First-principles data

r2SCAN+rVV10 predicts that the ZnTe(110) (F-43m)/Cu2O(110) (Pn-3m) interface has a shortest distance across of 1.99 Å.
r2SCAN+rVV10 gives glassy Si35Ge29Se36 (remark: a learned potential made the glass) a harmonic heat capacity (500 K) of 0.403 J/(g K) and a harmonic heat capacity (600 K) of 0.408 J/(g K).